Calculated properties

Pb3TeI4 [P-3m1, no. 164] was studied in r2SCAN+rVV10, where its volume of the conventional unit cell equals 323.0 Å³ and its number of formula units Z equals 1. InCu4Sc [F-43m, no. 216] was studied in r2SCAN, where its unit-cell volume equals 345.1 Å³, its number of atoms in the cell equals 24 and its volume per atom equals 14.38 Å³. GdCmV2O8 [I-4m2, no. 119] was studied in r2SCAN, where its volume of the conventional unit cell equals 336.0 Å³, its number of atoms in the cell equals 24 and its volume per atom equals 14.00 Å³. Within SevenNet-l3i5 (machine-learned potential), calcite-type TiBO3 [R-3c] is found to have a cell volume (hexagonal axes, 30 atoms) of 287.1 Å³. Within r2SCAN, AlLiSi7As2 [P-3m1, no. 164] is found to have a volume of the unit cell (22 atoms) of 458.3 Å³. Within SevenNet-l3i5 (machine-learned potential), Mg6Ba2SiGe2 [Amm2, no. 38] is found to have a cell volume V of 590.8 Å³ and a number of formula units Z of 2. Within PBE+D3, RhO2H [Pnnm, no. 58] is found to have a volume of the unit cell of 131.8 Å³ and a number of atoms in the cell of 16. Within B3LYP, cubic elpasolite MnKCs2F6 is found to have a cell volume V of 778.0 Å³ and a number of atoms in the cell of 40. NiK2Cl6 [P-3m1, no. 164] was studied in r2SCAN+rVV10, where its conventional cell volume equals 217.3 Å³ and its number of atoms in the cell equals 9. PtRh2Ir [I4/mmm, no. 139] was studied in r2SCAN+SOC, where its cell volume V equals 113.7 Å³ and its number of atoms in the cell equals 8. Within BLYP, Ba2SrW2O9 [R-3m] is found to have a unit cell volume (hexagonal axes) of 620.4 Å³ and a number of atoms in the cell of 42. BiZnCu6 [Pmm2, no. 25] was studied in PBE, where its unit cell volume equals 115.9 Å³ and its number of atoms in the cell equals 8. RuN3O3Br [P6_3mc, no. 186] was studied in HSE06+D3, where its volume of the unit cell equals 306.7 Å³ and its number of atoms in the cell equals 16. ordered BiSbSe0.5Te2.5 [P2/m, no. 10] was studied in LDA, where its cell volume equals 306.2 Å³ and its number of atoms in the cell equals 10. Within vdW-DF-cx, PrAs [Fm-3m, no. 225] is found to have a unit cell volume of 217.8 Å³, a number of atoms in the cell of 8 and a volume per atom of 27.23 Å³. C21H12OSe2 [P2/c, no. 13] was studied in rVV10 (remark: doubtful: the cells may differ in a second way, such as a distortion that only some of them made, so their differences needn't come from the stated change), where its unit-cell volume equals 763.1 Å³, its number of formula units Z equals 2 and its volume per atom equals 10.60 Å³.